Simulation summary

Formula & Symmetry & Case & Theory & Remark & Result \\
\hline
C$_{29}$H$_{33}$BNO$_2$P & P1 & - & r²SCAN+rVV10 & - & bulk modulus B 11 GPa \\
OsAgF$_6$ & R$\bar{3}$ & - & DFT (r2SCAN) & - & Os-site μ$_{spin}$ magnitude (incl. SOC) 1.35 μB \\
SnNi$_6$Fe & P$\bar{6}$m2 & - & DFT (r2SCAN) & - & volume per atom 11.8 Å³/atom \\
CoTiGe & P$\bar{6}$2m & +3.6% biaxial strain in the (0001) plane & BEEF-vdW & doubtful & volume per atom 14.1 Å³/atom \\
La4ZrSn3 & I4/mcm & - & DFT (r2SCAN) & - & net magnetic moment μ 0.29 μB per atom \\
Rh$_4$LaO$_8$ & C2/m & - & DFT (r2SCAN) & - & μ_0M_s 0.064 T; spin polarisation at the Fermi level -99 % \\
YGeSbO$_5$ & Pbca & - & DFT (r2SCAN) & - & calculated smallest direct band-gap energy E$_g$,dir 3.75 eV; calculated electronic band gap E$_g$ with SOC included 3.71 eV \\
SnCdNaKS$_4$ & I$\bar{4}$ & +2.25% shear strain between [100] and [001] & hybrid DFT (HSE06) & - & calculated energy band gap 3.10 eV \\